First-principles data

At the r²SCAN level, the trigonal NiMnSe2(10-10) surface (space group P-3m1, trigonal) (6.3 Å thick) shows a magnetic moment of 1.47 μB per atom.
According to HISS, cubic Fe13Ge3 (space group Pm-3m, cubic) has a magnetic moment of 2.24 μB per atom.
At the HSE06 level, SrVO2H (space group P4/mmm) shows a magnetic moment of 0.00 μB per atom.
According to r²SCAN+U+rVV10, monoclinic Mn3Pb5Cl16 (space group Cm, monoclinic) has a magnetic moment of 0.21 μB per atom.
At the r²SCAN level, orthorhombic AlAg3Ba2 (space group Fmmm, orthorhombic) shows a magnetic moment of 0.06 μB per atom.
At the r²SCAN level, monoclinic PuSc2Na3Se6 (space group C2/m, monoclinic) shows a magnetic moment of 0.42 μB per atom.
At the r²SCAN+rVV10 level, MgPd5P4 (space group P2/c) shows a magnetic moment of 0.00 μB per atom.
According to GGA-PBEsol, cubic AlVIr2 (space group Fm-3m, cubic) has a magnetic moment of 0.48 μB per atom.